DFT results

r2SCAN+rVV10 shifted to the HSE06 gap gives BaSrMgCl₆ in P-31c, #163 an energy at which direct absorption first reaches 1 per micrometre of 6.93 eV, a calculated optical absorption onset relative to Eg of 0.21 eV, an energy at which direct absorption first reaches 10 per micrometre of 7.39 eV, a linear absorption coefficient (direct transitions, 589 nm) of 0.00 per μm and an ideal solar cell efficiency for a 0.5 μm thick absorber with direct absorption only of 0.0 %.
r2SCAN+rVV10 shifted to the HSE06 gap predicts that Tl₂CaMgBr₆ in R-3, #148 has an energy at which direct absorption first reaches 1 per micrometre of 4.77 eV, a calculated optical absorption onset relative to Eg of 0.08 eV, an energy at which direct absorption first reaches 10 per micrometre of 4.99 eV, a linear absorption coefficient (direct transitions, 589 nm) of 0.00 per μm and an ideal solar cell efficiency for a 0.5 μm thick absorber with direct absorption only of 0.0 %.
r2SCAN+rVV10 shifted to the HSE06 gap gives C2H5BrN6PbS in P21/c an energy at which direct absorption first reaches 1 per micrometre of 4.07 eV, a calculated optical absorption onset relative to Eg of 0.02 eV, an energy at which direct absorption first reaches 10 per micrometre of 4.25 eV, a linear absorption coefficient (direct transitions, 589 nm) of 0.00 per μm and an ideal solar cell efficiency for a 0.5 μm thick absorber with direct absorption only of 0.0 %.
r2SCAN+U shifted to the HSE06 gap gives CsFeCr₂O₈ in P-3, #147 an energy at which direct absorption first reaches 1 per micrometre of 3.48 eV, a calculated optical absorption onset relative to Eg of 0.22 eV, an energy at which direct absorption first reaches 10 per micrometre of 3.68 eV, a linear absorption coefficient (direct transitions, 589 nm) of 0.00 per μm and an ideal solar cell efficiency for a 0.5 μm thick absorber with direct absorption only of 1.5 %.
r2SCAN shifted to the HSE06 gap gives Li6BeZrF12 in I41/amd an energy at which direct absorption first reaches 1 per micrometre of 8.78 eV, a calculated optical absorption onset relative to Eg of 0.04 eV, an energy at which direct absorption first reaches 10 per micrometre of 9.08 eV, a linear absorption coefficient (direct transitions, 589 nm) of 0.00 per μm and an ideal solar cell efficiency for a 0.5 μm thick absorber with direct absorption only of 0.0 %.
r2SCAN+U+rVV10 shifted to the HSE06 gap predicts that Mn₅SnCl₁₂ in C2/m, #12 has an energy at which direct absorption first reaches 1 per micrometre of 4.32 eV, a calculated optical absorption onset relative to Eg of 0.28 eV, an energy at which direct absorption first reaches 10 per micrometre of 4.87 eV, a linear absorption coefficient (direct transitions, 589 nm) of 0.00 per μm and an ideal solar cell efficiency for a 0.5 μm thick absorber with direct absorption only of 0.0 %.
r2SCAN shifted to the HSE06 gap predicts that PrB3O6 in C2/c (remark: 4f levels left out) has an energy at which direct absorption first reaches 1 per micrometre of 7.60 eV, a calculated optical absorption onset relative to Eg of 0.26 eV, an energy at which direct absorption first reaches 10 per micrometre of 8.27 eV, a linear absorption coefficient (direct transitions, 589 nm) of 0.00 per μm and an ideal solar cell efficiency for a 0.5 μm thick absorber with direct absorption only of 0.0 %.
r2SCAN shifted to the HSE06 gap gives CsRbTiF₆ in P312, #149 an energy at which direct absorption first reaches 1 per micrometre of 7.28 eV, a calculated optical absorption onset relative to Eg of 0.05 eV, an energy at which direct absorption first reaches 10 per micrometre of 7.63 eV, a linear absorption coefficient (direct transitions, 589 nm) of 0.00 per μm and an ideal solar cell efficiency for a 0.5 μm thick absorber with direct absorption only of 0.0 %.